Simulation summary

Within r²SCAN, Sc3ZnO in C2/m is found to have a shear modulus of 52.4 GPa, a Young's modulus (Y) of 130 GPa, a negative ratio of transverse to axial strain of 0.24, a ρ of 4.04 g/cm^3, a bulk modulus B of 82.4 GPa and a universal anisotropy of 0.52.